| Crystal | Space group | Case | Functional | Result |
|---|---|---|---|---|
| Zr2ICl5 | Amm2 | - | r2SCAN+rVV10 | hole effective mass along a 0.089 m0; hole effective mass along c 32 m0 |
| InGeO3 | C2/c | - | r2SCAN | 11 component of the elastic stiffness tensor in Voigt notation 150 GPa; 12 component of the elastic stiffness tensor in Voigt notation 81.8 GPa; 13 component of the elastic stiffness tensor in Voigt notation 61.9 GPa; 22 component of the elastic stiffness tensor in Voigt notation 155 GPa; 23 component of the elastic stiffness tensor in Voigt notation 67.3 GPa; 33 component of the elastic stiffness tensor in Voigt notation 165 GPa |
| SnO0.256S1.744 | P-3m1 | random substitutional alloy | r2SCAN+rVV10 | mixing energy per atom (ΔE_mix) 27.9 meV/atom; regular solution parameter Ω 0.374 eV per shared site; density ρ 4.42 g/cm3; excess volume relative to Vegard's law 3.6 % |
| C18H14ClN3 | P-1 | - | r2SCAN+rVV10 | volume per atom 10 Å^3/atom |
| VCrAl | I4mm | - | r2SCAN + spin-orbit coupling | orbital magnetic moment of vanadium with spins along c -0.017 μ_B; μ_orb of V (spins ∥ a) -0.016 μ_B |
| SrMg2Te3 | P-3m1 | - | r2SCAN | direction-averaged hole mass mh (harmonic mean) 0.339 m0 |
| double perovskite TaScSr2O6 | P2_1/c | Li replacing Sr (Li_Sr) | r2SCAN with HSE06 band edges | number of unpaired electrons in the +1 charge state 0.00; number of unpaired electrons in the 0 charge state 1; number of unpaired electrons in the -1 charge state 0.00 |
| Ta2MnZn2O8 | C2/c | - | HSE06 | largest absolute integrated magnetization in any Mn atomic sphere 4.25 μ_B |
| Y5ScAl6 | Immm | - | r2SCAN | ε2^inter(3 eV) 15; ε2^inter(5 eV) 4.6 |
| LiTi3C2O2 | R-3m | - | r2SCAN | heat of formation -2.0 eV/atom |
| Cr2Rh3Ir3 | Pm | - | r2SCAN | total magnetic moment per atom 0.0 μ_B/atom |
| HfCd2BiO6 | R3 | - | r2SCAN | mean net atomic charge of Bi from Bader analysis 2.22 e; mean net atomic charge of Cd from Bader analysis 1.31 e; mean net atomic charge of Hf from Bader analysis 2.71 e; mean net atomic charge of O from Bader analysis -1.26 e |